Ru3Si in Fm-3m by r2SCAN+rVV10 -> net moment per formula unit 2.95 μB
BaCdGe in P63/mmc by DFT-r2SCAN -> magnetic moment 0.00 μB per formula unit
Ti2In in I4/mmm by DFT-r2SCAN -> total magnetic moment 0.00 μB/formula unit
HfVO4 in I-4m2 by DFT-PBE (remark: another spin order may be lower) -> magnetic moment 1.00 μB/formula unit
ZrCoIn in P-62m by r2SCAN+rVV10 (remark: the magnetic order is undecided) -> magnetic moment 0.34 μB/formula unit
Li15Mn4O(PO4)3P4 in P2 by DFT-HSE06 -> total magnetic moment 0.00 μB/formula unit
KLiSi10O21 in P2/c by DFT-r2SCAN -> net magnetic moment 0.00 μB/formula unit
Rb2PuO2Cl4 in C2/m by DFT-r2SCAN (remark: other calculations of this phase find no net moment) -> magnetic moment 2.00 μB/formula unit
Li2ZrP2 in P-3m1 by DFT-r2SCAN -> magnetic moment 0.00 μB per formula unit
Re3Be2Si4 in Fddd by DFT-PBE -> net magnetisation 0.00 μB per formula unit
Na4CuSc2In3ZrS12 in P2/m by r2SCAN+rVV10 -> total magnetic moment per formula unit 0.00 μB
CsRbMnO2 in P212121 by DFT-r2SCAN -> total spin moment 0.00 μB per formula unit
ScRhCu2 in P21/m by DFT-r2SCAN -> magnetic moment 0.00 μB/formula unit
Mg7Co2O9 in I4/mmm by r2SCAN+U -> magnetic moment 0.00 μB/formula unit
Hg2SeCl2 in I-4m2 by DFT-r2SCAN -> magnetic moment per formula unit 0.00 μB
FeCoPtPd in Pmmm by DFT (LDA) (remark: another spin order may be lower) -> total spin moment per formula unit 5.40 μB
CrMn2 in P63/mmc by DFT-r2SCAN -> total magnetic moment 0.00 μB per formula unit
Sc4Bi3Se in R-3m by r2SCAN+rVV10 -> magnetic moment 0.00 μB/formula unit
CuNiO2 in C2/m by DFT-PBEsol (remark: other calculations of this phase find no net moment) -> total spin moment 1.00 μB/formula unit
LaGaGe in I41md by DFT-r2SCAN -> magnetic moment 0.00 μB/formula unit
TlInMnSnI6 in R3 by WC (remark: another spin order may be lower) -> magnetic moment 5.0 μB/formula unit
GdTiTaO6 in Pna21 by r2SCAN+U (remark: the magnetic order is undecided) -> magnetic moment 0.00 μB per formula unit
Lu3SbSe2 in P-3m1 by r2SCAN+rVV10 -> magnetic moment 0.00 μB per formula unit
Li2Mn3F8 in P4332 by r2SCAN+U (remark: the magnetic order is undecided) -> net moment per formula unit 15.00 μB
MgInF5 in C2/c by DFT-r2SCAN -> magnetic moment per formula unit 0.00 μB
Mn2Au3Sb3 in R3m by r2SCAN+rVV10 -> total magnetic moment per formula unit 8.62 μB
CaNiSbH in Pnma by DFT-r2SCAN (remark: the magnetic order is undecided) -> total spin moment 0.2 μB/formula unit
Sc3GeTe2 in Immm by r2SCAN+rVV10 -> total magnetic moment per formula unit 0.00 μB
V5Mn6Si in Cmmm by DFT-r2SCAN (remark: doubtful) -> magnetic moment 5.04 μB/formula unit
Na3Cu3As2 in R-3m by DFT-PBE -> total magnetic moment 0.00 μB per formula unit
CsGe2Nb8Te8 in P422 by r2SCAN+rVV10 -> net magnetic moment 0.00 μB/formula unit
LaWRe in Imma by DFT-r2SCAN -> total magnetic moment per formula unit 0.00 μB